Calculated properties

[PBEsol+DMFT] AlFe3Si2 (space group #191): electronic specific-heat coefficient γ = 73.56 mJ/(mol K²)
[DFT (r2SCAN)] Ba3GaSn3 (space group #12): E_above_hull = 46 meV atom⁻¹, atomisation energy per atom = 3.40 eV per atom, total density of states (TDOS) at E_F = 0.31 per eV per atom, band-structure Sommerfeld coefficient γ_band = 5.18 mJ/(mol K²), density ρ = 5.57 g/cm3, formation energy per atom including spin-orbit coupling = -0.728 eV per atom